Calculated properties

crystal; space group; method; remark; result
La2PdAu3Si4; No. 115; r²SCAN; -; "average atomic basin volume of lanthanum from Bader analysis 21.2 Å^3; average atomic basin volume of palladium from Bader analysis 19.8 Å^3; average atomic basin volume of gold from Bader analysis 23.6 Å^3; average atomic basin volume of silicon from Bader analysis 15.2 Å^3"
Cr2RhTe4; No. 43; r²SCAN; -; "abs(m_spin) on Cr (SOC) 3.40 μ_B; abs(m_spin) on Rh (SOC) 0.26 μ_B; total spin moment (SOC included) 7.03 μB per formula unit"
Li4Al3Ge3O12Cl; No. 218; r²SCAN; signs depend on the cell's orientation; EO coefficient r41 -0.50 pm/V
Ba2CeCu2S5; No. 12; r²SCAN; -; "E_hull 0.0 meV atom⁻¹; cohesive energy E_c 4.83 eV per atom; density ρ 4.95 g/cm³"